Calculated properties

Crystal, Symmetry, Functional, Result
rhombohedral BaTiO3, R3m, PBEsol, unit cell volume (hexagonal axes) 192.8 Å³; number of formula units Z 3
Sr4ZnCdBi4, Cm, HSE06, volume of the unit cell (20 atoms) 700.0 Å³
MgMn2Te3, I4/mmm, r2SCAN+rVV10, unit cell volume 335.9 Å³; number of formula units Z 2; volume per atom 27.99 Å³
cubic hafnium monosulfide, "Fm3̄m, no. 225", r2SCAN, cell volume V 136.5 Å³; number of formula units Z 4
tetragonal BaGaN, "P4/nmm, no. 129", LDA, unit-cell volume 123.8 Å³; number of atoms in the cell 6
tetragonal Ba₂HfSnO₆, "P4/mmm, no. 123", r2SCAN, unit cell volume (10 atoms) 143.3 Å³
Na3Sn2Cl7, Cmc21, r2SCAN+rVV10, unit cell volume 1234 Å³; number of atoms in the cell 48; volume per atom 25.71 Å³
monoclinic KSc₂Te₄, "P2/m, no. 10", r2SCAN, volume of the conventional unit cell (7 atoms) 250.0 Å³